DFT results

Calculations on Cd2Hg3S2Te3 in Cm with BEEF-vdW yield a unit cell volume of 665.4 Å³ and a number of atoms in the cell of 20. With vdW-DF-C09, we obtain for TiOS in Cmmm a unit cell volume of 168.0 Å³ and a number of atoms in the cell of 12. Calculations on AuSI in P-1 with rVV10 (remark: doubtful: it relaxed to a cell whose proportions differ from the given one's by over 8%) yield a unit cell volume (Z = 2) of 174.7 Å³. With HSE06, we obtain for AuPO3 in Cc a unit cell volume of 407.8 Å³ and a number of atoms in the cell of 20. With HSE06, we obtain for Mo2NiAl3 in R-3m a unit cell volume (hexagonal axes) of 245.4 Å³, a number of atoms in the cell of 18 and a volume per atom of 13.63 Å³. Calculations on half-Heusler niobium iron antimonide with PET-MAD-S 1.6 (machine-learned potential) yield a unit cell volume of 208.6 Å³ and a number of atoms in the cell of 12. Calculations on ZrNbO4 in P4/mmm with r²SCAN yield a unit cell volume of 63.69 Å³ and a number of atoms in the cell of 6. With vdW-DF3-opt2, we obtain for PdPbF6 in R-3m a unit cell volume (hexagonal axes, 24 atoms) of 324.2 Å³ and a volume per atom of 13.51 Å³. Calculations on FeRu6Sn14 in Im-3m with r²SCAN yield a unit cell volume of 841.3 Å³ and a number of atoms in the cell of 42. Calculations on V2MnSn5Si in C2 with PBEsol yield a unit cell volume (18 atoms) of 326.3 Å³. With r2SCAN+U, we obtain for Fe2O(SO4)2·8H2O in P-1 a unit cell volume of 396.6 Å³ and a number of formula units Z of 1. Calculations on Mg2CdZnO4 in I-42m with HSE06 yield a unit cell volume of 205.4 Å³ and a number of formula units Z of 2. With HSEsol, we obtain for ordered Mg0.5Zn0.5Te in R3m a unit cell volume (hexagonal axes) of 730.3 Å³ and a number of atoms in the cell of 24. With PBE+D3(BJ), we obtain for HfZrTi2O8 in Pmm2 a unit cell volume of 126.2 Å³ and a number of formula units Z of 1. With r²SCAN, we obtain for CoRh3As4S4 in R3 a unit cell volume (hexagonal axes) of 570.3 Å³, a number of atoms in the cell of 36 and a volume per atom of 15.84 Å³. Calculations on silicon(IV) oxide in P21 with PBEsol yield a unit cell volume (Z = 4) of 183.4 Å³ and a volume per atom of 15.28 Å³.